First-principles data

1. LaZnGe in Imma: r²SCAN density of states within about 0.2 eV of the Fermi level 0.607 states/eV per atom, Drude plasma energy (mean over directions) 3.015 eV, resistivity times mean free path, ρλ (mean over directions) 24.23 10⁻¹⁶ Ω m²
2. TiCu2In in Fm-3m, lattice fixed to that of ScCu2In: GGA-PBEsol density of states within about 0.2 eV of the Fermi level 0.522 states/eV per atom, mean Fermi velocity 4.173 10⁵ m/s
3. MgGa2 in P-62m: rev-vdW-DF2 density of states within about 0.2 eV of the Fermi level 0.386 states/eV per atom
4. La2NiAl4Si2 in I4/mmm: GGA-PBEsol density of states within about 0.2 eV of the Fermi level 0.576 states/eV per atom
5. HfNb2CN2 in Immm: GAM density of states within about 0.2 eV of the Fermi level 0.328 states/eV per atom
6. Mg3Cu2 in P-3m1, lattice fixed to that of Mg3Zn2: SCAN density of states within about 0.2 eV of the Fermi level 0.462 states/eV per atom
7. Sc2AlSi2 in Immm: r²SCAN density of states within about 0.2 eV of the Fermi level 0.460 states/eV per atom, shear modulus (Hill average) 71.94 GPa, Young's modulus (Hill average) 176.1 GPa, Poisson's ratio (Hill average) 0.224, longitudinal speed of sound in a polycrystal 7.843 km/s, transverse speed of sound in a polycrystal 4.679 km/s
8. Cu2NiAsS4(100) surface in I-42m, 13.0 Å thick film: vdW-DF-C09 density of states within about 0.2 eV of the Fermi level 0.510 states/eV per atom